Simulation summary

At the r²SCAN level, Gd2TiO5 (Pnma) shows an energy above the ground-state hull of 46 meV atom⁻¹, an atomization energy per atom of 6.99 eV atom⁻¹ and a theoretical density of 6.85 g/cm3.
According to r²SCAN+rVV10, C16H32N4O8S2 (P-1) has an energy above the ground-state hull of 125 meV atom⁻¹, an atomization energy per atom of 4.39 eV atom⁻¹ and a theoretical density of 1.48 g/cm3.